Computed values

compound; symmetry; functional; remark; result
Ba2NiWO6; Fm-3m; r2SCAN; -; magnetic moment 0.00 μB per formula unit
TiMnGa2; P4/mmm, no. 123; r2SCAN; -; net moment 3.26 μB/formula unit
CoAg; P2/m, no. 10; PBE; another spin order may be lower; net magnetic moment 1.69 μB/formula unit
jadeite-type NaAlGe2O6; C2/c, no. 15; r2SCAN; -; total spin moment per formula unit 0.00 μB